Calculated properties

HSE06 gives Cs$_4$Au$_2$PBi (Amm2) a unit cell volume of 649.7 Å³, a number of atoms in the cell of 16 and a volume per atom of 40.60 Å³.
MACE-MPA-0 (machine-learned potential) gives ZnLa$_2$C$_2$ (I4/mmm) a unit cell volume of 199.7 Å³, a number of atoms in the cell of 10 and a volume per atom of 19.97 Å³.
PET-OMAD-S+D3(BJ) (machine-learned potential) gives CdAs$_2$ (Pna2$_1$) a unit cell volume of 312.5 Å³ and a number of formula units Z of 4.
r²SCAN predicts that K$_2$ZrCl$_4$Br$_2$ (I4/m) has a unit cell volume of 541.3 Å³, a number of formula units Z of 2 and a volume per atom of 30.07 Å³.
PET-OMAD-S+D3(BJ) (machine-learned potential) predicts that KLiBeTe$_2$ (P3m1) has a unit cell volume of 123.4 Å³ and a number of formula units Z of 1.
PBEsol predicts that BaGaSiH (Cm) has a unit cell volume of 159.1 Å³, a number of formula units Z of 2 and a volume per atom of 19.89 Å³.
PET-OMat-S (machine-learned potential) predicts that YHf$_2$N$_3$ (P$\bar{3}$m1) has a unit cell volume (Z = 1) of 74.94 Å³ and a volume per atom of 12.49 Å³.
PBEsol gives GdZnSi (P$\bar{6}$m2) a unit cell volume (3 atoms) of 58.25 Å³.
LDA predicts that Ta2HfMoP4 (P3m1) has a unit cell volume of 123.1 Å³ and a number of atoms in the cell of 8.
r²SCAN gives CsRb$_3$CaP (P4/nmm) a unit cell volume (Z = 2) of 749.8 Å³.
r²SCAN predicts that GaCrSiO$_5$ (Pnma) has a unit cell volume (32 atoms) of 359.0 Å³.
r²SCAN predicts that Ir5CuAl4 (P4/mmm) has a unit cell volume (10 atoms) of 133.2 Å³ and a volume per atom of 13.32 Å³.
r2SCAN+SOC gives Ca$_3$MgAg$_2$ (P4/mmm) a unit cell volume of 162.6 Å³ and a number of formula units Z of 1.
r²SCAN gives Zn$_2$SeTe (P3m1) a unit cell volume of 101.6 Å³ and a number of formula units Z of 1.
PBEsol gives CoNi4Ru2Ge4 (P3m1) a unit cell volume of 139.7 Å³ and a number of formula units Z of 1.
MACE-MPA-0 (machine-learned potential) gives LaYAl$_2$O$_6$ (P4/mmm) a unit cell volume of 106.9 Å³ and a number of formula units Z of 1.
PET-MAD-S 1.6+D3(BJ) (machine-learned potential) gives Sn$_3$Si$_3$N$_8$ (P$\bar{6}$) a unit cell volume (14 atoms) of 181.9 Å³.
revTPSS predicts that rock-salt TiN (Fm-3m) has a unit cell volume (Z = 4) of 76.36 Å³.
LDA gives Ag$_8$InSn$_2$ (C2/m) a unit cell volume of 392.3 Å³ and a number of atoms in the cell of 22.
LDA gives CdCl2-type NiCl$_2$ a unit cell volume (hexagonal axes) of 162.3 Å³ and a number of atoms in the cell of 9.
PET-OMAD-S (machine-learned potential) gives YAl$_3$N$_4$ (Cm) a unit cell volume (16 atoms) of 195.0 Å³.
r²SCAN gives WSb$_2$O$_6$ (P2$_1$) a unit cell volume of 256.7 Å³ and a number of formula units Z of 2.
r2SCAN+rVV10 gives V$_2$O$_5$ (C2/m) a unit cell volume (28 atoms) of 355.3 Å³.
r²SCAN gives YGaAl$_2$N$_4$ (Pmm2) a unit cell volume (Z = 1) of 98.49 Å³.